DFT results

At the r2SCAN level, Mo3Pd2N in P4132 shows a plasma frequency of 1.5 eV, a r.m.s. band velocity at the Fermi level of 0.21 ×10⁶ m/s, a density of states at the Fermi level for both spins of 0.25 per eV per atom, a λ_e-ph of 0.26, a transport EPC parameter of 0.25 and a phonon energy ħω where cumulative λ_tr(ω) reaches λ_tr/2 of 21 meV.
At the r²SCAN+rVV10 level, Pd2Te3Zr in P21/m, No. 11 shows an ε″ (interband, 0.5 eV) of 44, an ε″ (interband, 0.75 eV) of 24, an ε″ (interband, 1 eV) of 12, an ε″ (interband, 1.25 eV) of 8.3, an ε″ (interband, 1.5 eV) of 5.7 and an ε″ (interband, 2 eV) of 6.6.